{"formula": "tetragonal Cu2Ag2Co", "sg": "I4/mmm, no. 139", "case": "(001) biaxial strain, ε = +2%", "xc": "PBEsol+DMFT", "largest long-lived d-shell local moment in the paramagnetic state [μ_B]": 1.364, "highest instantaneous on-site magnetic moment of the d electrons [μ_B]": 1.734, "ratio of the quasiparticle effective mass to the band mass": 4.842}
{"formula": "cubic InRu2W", "sg": "Fm-3m, no. 225", "xc": "PBEsol+DMFT", "largest long-lived d-shell local moment in the paramagnetic state [μ_B]": 0.215, "highest instantaneous on-site magnetic moment of the d electrons [μ_B]": 1.504, "ratio of the quasiparticle effective mass to the band mass": 1.196}
{"formula": "hexagonal VLuN2", "sg": "P63/mmc, no. 194", "xc": "PBEsol+DMFT", "largest long-lived d-shell local moment in the paramagnetic state [μ_B]": 0.000, "highest instantaneous on-site magnetic moment of the d electrons [μ_B]": 1.706}